Simulation summary

Formula	Symmetry	Method	Result	measured
FeMnZn2	Cmmm	r2SCAN	site-projected magnetic moment of Mn 3.45 Bohr magnetons; site-projected magnetic moment of Fe 2.69 Bohr magnetons; site-projected magnetic moment of Zn -0.09 Bohr magnetons	-
Co4GaNb	F-43m	r2SCAN	site-projected magnetic moment of Nb -0.44 Bohr magnetons; site-projected magnetic moment of Co 1.73 Bohr magnetons; site-projected magnetic moment of Ga 0.04 Bohr magnetons	-
CoNbTi4	C2/m	r2SCAN	site-projected magnetic moment of Nb 0.12 Bohr magnetons; site-projected magnetic moment of Co 1.34 Bohr magnetons	-
CrFe11La	Imm2	r2SCAN	site-projected magnetic moment of La -0.34 Bohr magnetons; site-projected magnetic moment of Cr -3.01 Bohr magnetons	-
F9Na2Rb3Zn	P-3m1	r2SCAN	site-projected magnetic moment of Zn 0.33 Bohr magnetons	-
RhTe5Y6	C2/m	r²SCAN+rVV10	site-projected magnetic moment of Rh -0.07 Bohr magnetons	-
InPt2Rh	I-4m2	r2SCAN	site-projected magnetic moment of Rh 0.52 Bohr magnetons	-
Li3Ce2PaS6	C2/m	r2SCAN	site-projected magnetic moment of Ce 1.11 Bohr magnetons; site-projected magnetic moment of Pa 1.07 Bohr magnetons	-
CoO6Y3	Cmc2_1	r²SCAN+U	site-projected magnetic moment of Co 2.79 Bohr magnetons	-
Fe3Pt	Pmmm	r2SCAN	site-projected magnetic moment of Pt 0.47 Bohr magnetons	Fe3Pt (ordered fcc, Pm-3m): ordered moment = 0.5 μB (for Pt)
Co2F3O	Imma	r²SCAN+U	site-projected magnetic moment of O 0.34 Bohr magnetons	-
CsSrPuCl6	P-31c	r²SCAN+U	site-projected magnetic moment of Pu 4.72 Bohr magnetons	-
CdCeCl6Na	P-31c	r²SCAN+U	site-projected magnetic moment of Ce 0.99 Bohr magnetons	-
Mn2Ni3O24P6V	R3	r²SCAN+U	site-projected magnetic moment of V 0.07 Bohr magnetons	-
TiMn2Ga5	I4/mmm	r2SCAN	site-projected magnetic moment of Ti -0.10 Bohr magnetons; site-projected magnetic moment of Mn 3.14 Bohr magnetons	-
Ga2MnTi5	I4/mmm	r2SCAN	site-projected magnetic moment of Mn -1.93 Bohr magnetons	-